Simulation summary

schafarzikite-type MgSb2O4, vacant oxygen site, Wyck. 8h, x/a = 0.13, y/b = 0.4, z/c = 0
functional: r²SCAN with HSE06 band edges
remark: further charges may be stable
N_unpaired (q = +2): 0.00
N_unpaired (q = +1): 1
N_unpaired (q = 0): 0.00

Ga1 N1 O1 Zn1 (Pca21), vacant gallium site
functional: r²SCAN with HSE06 band edges
remark: further charges may be stable
N_unpaired (q = +3): 0.00
N_unpaired (q = +1): 0.00
N_unpaired (q = -1): 2
N_unpaired (q = -2): 1

tribarium diarsenate (R-3m), vacant arsenic site
functional: r²SCAN with HSE06 band edges
N_unpaired (q = -5): 0.00

Ag2 Ge1 Hg1 S2 Te2 (C2), nitrogen-for-tellurium substitution
functional: r²SCAN+rVV10 with HSE06 band edges
N_unpaired (q = 0): 1
N_unpaired (q = -1): 0.00

Ge1 In1 La1 S4 (P21), iron-for-germanium substitution
functional: r²SCAN+rVV10 with HSE06 band edges
N_unpaired (q = +1): 3
N_unpaired (q = 0): 4
N_unpaired (q = -1): 5
N_unpaired (q = -2): 4

inverse spinel Mg2SnO4 (Imma), Mg vacancy, site 4c at 0.25 0.25 0.25
functional: r²SCAN with HSE06 band edges
N_unpaired (q = +2): 0.00
N_unpaired (q = 0): 0.00
N_unpaired (q = -1): 1
N_unpaired (q = -2): 0.00

disilver dimolybdate (P-1), chlorine-for-oxygen substitution, Wyckoff site 2i, x = 0.17, y = 0.05, z = 0.67
functional: r²SCAN with HSE06 band edges
N_unpaired (q = +1): 0.00
N_unpaired (q = 0): 1

Cd1 Ge2 P4 Zn1 (I-4), vacant phosphorus site
functional: r²SCAN with HSE06 band edges
N_unpaired (q = +1): 0.00
N_unpaired (q = 0): 1
N_unpaired (q = -1): 0.00

BiMg2O2(PO4) (Pnma), Pb on Bi's site
functional: r²SCAN with HSE06 band edges
N_unpaired (q = +1): 0.00
N_unpaired (q = 0): 1
N_unpaired (q = -1): 0.00

Na2PbI4 (Cmmm), Tl on Pb's site
functional: r²SCAN+rVV10 with HSE06 band edges
N_unpaired (q = +1): 0.00
N_unpaired (q = 0): 1
N_unpaired (q = -1): 0.00

rock-salt barium monosulfide, vacant barium site
functional: r²SCAN+rVV10 with HSE06 band edges
remark: further charges may be stable
N_unpaired (q = +4): 0.00
N_unpaired (q = +2): 0.00
N_unpaired (q = -1): 1
N_unpaired (q = -2): 0.00

Ag1 In1 Se3 Zn1 (Cm), manganese-for-zinc substitution
functional: r²SCAN+rVV10 with HSE06 band edges
N_unpaired (q = 0): 5

gallium monoarsenide, lead-for-gallium substitution
functional: r²SCAN with HSE06 band edges
N_unpaired (q = +1): 0.00
N_unpaired (q = 0): 1

CaSnO3 (R-3), Li on Ca's site
functional: r²SCAN with HSE06 band edges
N_unpaired (q = +1): 0.00
N_unpaired (q = 0): 1
N_unpaired (q = -1): 0.00

2-manganese tetraphosphide, hydrogen interstitial
functional: r²SCAN with HSE06 band edges
N_unpaired (q = +1): 0.00
N_unpaired (q = 0): 1

Sr3Ga2P4 (C2/c), Ga on P's site, site 8f at 0.12 0.32 0.02
functional: r²SCAN with HSE06 band edges
N_unpaired (q = +2): 0.00
N_unpaired (q = -1): 1
N_unpaired (q = -2): 0.00